[r2SCAN] rhombohedral Ba₃CaPdO₆ (R3̄c, No. 167): conduction-band Fröhlich electron–phonon coupling constant = 4.89, electron polaron binding energy E_p = 246 meV, hole Fröhlich coupling constant = 3.71, binding energy E_pol of a hole polaron = 183 meV, effective mass of the hole polaron = 5.3 m_0
[r2SCAN] rhombohedral Cu₃Mg₂SbO₆ (R3̄c, No. 167): conduction-band Fröhlich electron–phonon coupling constant = 0.860, electron polaron binding energy E_p = 64 meV, m*_pol (electron) = 0.78 m_0, mean longitudinal optical phonon energy = 74 meV